Computed values

formula; symmetry; system; theory; remark; result
P2 Si1 Sr1; I4̄2d; negative charge carriers (e⁻); r2SCAN with spin–orbit coupling; -; "Seebeck coefficient at 900 K and a carrier concentration of 1e+18 cm⁻³ -738 μV/K; Seebeck coefficient at 900 K and a carrier concentration of 1e+19 cm⁻³ -540 μV/K; Seebeck coefficient at 900 K and a carrier concentration of 1e+20 cm⁻³ -346 μV/K; Seebeck coefficient at 900 K and a carrier concentration of 1e+21 cm⁻³ -165 μV/K"
Cs1 O8 P2 Sb1; P3̄; (0001) face, terminated by half a plane of Cs over O; DFT-r2SCAN; -; isotropic part of the surface stress tensor (positive for tension) -0.1 N/m
strontium calcium tin selenide (Sr₂CaSnSe₄); P2/m; -; r2SCAN and r2SCAN+rVV10; -; low-frequency dielectric constant 22.5
In3GaN4; Cm; O on N's site, site 2a at 0.43 0 0.1; r2SCAN with HSE06 band edges; "further charges may be stable; Its formation energy is below zero at every Fermi level, so either the crystal takes up this defect in bulk, or a competing phase that would limit it isn't listed"; "(+1/0) defect level above the top of the valence band 1.00 eV; (+1/0) defect level below the bottom of the conduction band 0.01 eV"